Simulation summary

indium β-alumina (Al₁₁InO₁₇) was studied in r2SCAN, at 300 K with vibrations, where its vibrationally corrected r²SCAN volume at room temperature equals 10.81 Å^3/atom.

Within r2SCAN, at 300 K with vibrations, Heusler Co₂SiTi is found to have a vibrationally corrected r²SCAN volume at room temperature of 11.77 Å^3/atom.